Calculated properties

When a randomly substituted solid solution of Pt0.5Ni0.5Te2 (P-3m1, No. 164) is calculated with r2SCAN+rVV10, the ΔHf is -0.33 eV atom⁻¹.
When TlAgPu2Br8 (P2/m, No. 10) is calculated with r2SCAN+rVV10, the Ag–Br nearest-neighbor distance is 2.79 Å, the Pu–Br nearest-neighbor distance is 2.82 Å and the Tl–Br nearest-neighbor distance is 3.18 Å.
When the (100) RbLiCl2 surface (P4/nmm, No. 129) (4.7 Å thin film) is calculated with v2-sregTM, the calculated min. direct gap is 5.323 eV.
We ran r2SCAN+D3(BJ) on SnGe3S8 (C2/m, No. 12) (lattice parameters set to SnPt3S8 values) and found that its softest optical mode frequency at q = 0 (negative if unstable) is 45.26 cm-1.
When MgSnSe2 (R-3m) is calculated with r²SCAN, the highest phonon frequency ω_max is 276 cm-1, the highest Γ-point LO phonon wavenumber is 275 cm-1, the average phonon frequency is 118 cm-1, the Debye temperature from the first moment of the phonon density of states is 225 K, the maximum phonon gap width Δω_max is 0 cm-1 and the zero-point energy correction is 21.9 meV atom⁻¹.
We ran r²SCAN on CoIn2IO8 (Cmmm, No. 65) and found that its Co-site Vzz is -3.23 ×10²¹ V/m², its Co quadrupolar asymmetry parameter ηQ is 0.10, its absolute value of eQV_zz/h at the cobalt nucleus is 32.8 MHz, its highest pure quadrupole resonance frequency of cobalt is 7.03 MHz, its In-site Vzz is 8.07 ×10²¹ V/m² and its In quadrupolar asymmetry parameter ηQ is 0.41.
We ran r2SCAN+U on NiIrSbO6 (P4_2nm, No. 102) and found that its magnetization M is 0.00 μB per atom.
We ran r2SCAN+rVV10 on CsPbRhCl6 (P312, No. 149) and found that its ΔHf is -1.37 eV atom⁻¹.
We ran HLE16 on LiZrPtGa (F-43m, No. 216) and found that its average electron effective mass is 1.17 m_0.
When the (10-11) hexagonal pentaniobium trisilicide surface (terminated by Si over Nb and, on the other side, terminated by 2 Nb over Si) is calculated with r²SCAN, the average surface energy of the two slab faces is 2.37 J/m^2 and the mean direction-averaged surface stress (tensile positive) is 1.4 N/m.
We ran r2SCAN+U on CaNi2Fe(PO4)3 (Imma, No. 74) (temp. 600 K) and found that its lattice thermal conductivity along the a axis within a single 100 nm grain is 1.6 W/(m K), its intragrain lattice thermal conductivity along b for a grain size of 100 nm is 1.7 W/(m K) and its grain-interior phonon thermal conductivity parallel to c at 100 nm grain size is 1.9 W/(m K).
When Cu2CdGeSe2S2 (C2, No. 5) is calculated with GW (G0W0 from r2SCAN), the quasi-particle pole strength at the valence band top is 0.69 and the spectral weight of the quasiparticle peak at the CBM is 0.76.
We ran r2SCAN+D3(BJ) on Ni2TeSe3 (C2/m, No. 12) (remark: doubtful: the cells may differ in a second way, such as a distortion that only some of them made, so their differences needn't come from the stated change) and found that its ΔE vs. R-3m order is -35.41 meV atom⁻¹.
When TaPt3 (P4/mmm, No. 123) is calculated with r²SCAN, the phonon-limited in-plane resistivity ρab at 300 K is 8.954 μΩ-cm, the phonon-limited resistivity along the c axis at 300 K is 32.14 μΩ-cm, the λep is 0.506 and the electron mean free path (EMFP) at 300 K is 6.489 nm.
When Ga2BN2As (Imm2) is calculated with r²SCAN, the cell volume per atom is 12.2 Å3/atom.
We ran r2SCAN+rVV10 on Tl3TmSc2Te6 (C2/m, No. 12) and found that its E(VB) − E(VB−1) is 0.92 eV.